Crystal; Theory; Remark; Refractive index at 633 nm
non-crystalline (Zr0.42Te0.58)O2; r2SCAN with HSE06's shift; a learned potential made the glass; 2.116
non-crystalline tin zinc gallium oxide (Sn0.58Zn0.28Ga0.14O1.65); r2SCAN with HSE06's shift; a learned potential made the glass; 2.025